DFT results

crystal; symmetry; functional; position of the reflectivity dip [nm]; reflectance at the local minimum of the reflection spectrum [%]
Ga₂Ni₅Te₄; P3̄m1, trigonal; r2SCAN+rVV10; 510; 47
Pt₃BaAs; Cmcm, orthorhombic; DFT (r2SCAN); 610; 46
ZnTi₄Hf; P4/mmm, tetragonal; DFT (r2SCAN); 420; 47
Au₆Pd₂Ta; C2/m, monoclinic; DFT (r2SCAN); 630; 54
Ho3Ir2Ge3; Cmcm; DFT (r2SCAN); 540; 40
YHfPt; P4/nmm; DFT (r2SCAN); 390; 30
Al₉Ag₂Ca₃; Immm, orthorhombic; DFT (r2SCAN); 530; 60
YCa₄S₅; I4/mmm, tetragonal; DFT (r2SCAN); 670; 3
Y2Rh5InGe2; P4/mbm; DFT (r2SCAN); 400; 39
RhRuZr₂; P4/mmm, tetragonal; DFT (r2SCAN); 480; 42
La6CoIrIn2; I4/mmm; DFT (r2SCAN); 420; 41
Pd₄SrSbAs₂; P4/mmm, tetragonal; DFT (r2SCAN); 570; 44
Mg₄Y; I4/m, tetragonal; DFT (r2SCAN); 660; 61
InCo₄Nb; F4̄3m, cubic; DFT (r2SCAN); 520; 50
ZnAuAgY; F4̄3m, cubic; DFT (r2SCAN); 440; 30
InPtHo; P6̄2m, hexagonal; DFT (r2SCAN); 700; 44